Crystal & Space group & Theory & Remark & Net moment [μB/formula unit] \\
\hline
Cr$_{4}$MoN$_{3}$ & P6$_{3}$/mmc & LAK & - & 0.00 \\
RhAsO & P2$_{1}$2$_{1}$2$_{1}$ & GGA-PBE & - & 0.00 \\
ErWB4 & Pbam & r²SCAN & 4f moments left out & 0.00 \\
NbB & Pnma & GGA-PBE & - & 0.00 \\
Nb$_{2}$WMo$_{2}$O$_{14}$ & C2/m & r²SCAN+rVV10 & - & 0.00 \\
NdNiO$_{2}$ & P4/mmm & LDA (VWN) & other calculations of this phase find no net moment & 2.99 \\
ScCo$_{3}$GeC & P6/mmm & r²SCAN & - & 0.00 \\
FeVSiO$_{5}$ & C2/c & r²SCAN+U & - & 3.00 \\